Calculated properties

LDA predicts that an atomically thin sheet of bismuth triselenide (Bi<sub>2</sub>Se<sub>3</sub>) has a computed lowest direct bandgap of 1.210 eV. r²SCAN+rVV10 gives AlTeBr [P6<sub>3</sub>mc, No. 186] a net spin moment of 0.00 μ_B/atom.